Simulation summary

With r2SCAN, we obtain for Rb₂AcReN₄ [Pmn2₁] an electron density of states mass of 1.4 m_e, an effective density of conduction states at 300 K of 4.3e+19 per cm³, a distance to the next conduction band of 0.36 eV, a hole mass of 2.8 m_e, a hole density of states mass of 2.5 m_e and an effective density of valence states at 300 K of 9.8e+19 per cm³.